{"formula": "copper indium selenide (CuInSe₂)", "sg": "I4̄2m, tetragonal", "experiment": "CuInSe2 (I-42d): cohesive energy 3.239 eV per atom (mass spectrometry); CuInSe2 (chalcopyrite, I-42d): density 5.77 g/cm³", "xc": "r²SCAN+rVV10", "E_hull [meV per atom]": 92, "E_coh per atom [eV atom⁻¹]": 3.49, "density [g cm⁻³]": 5.45}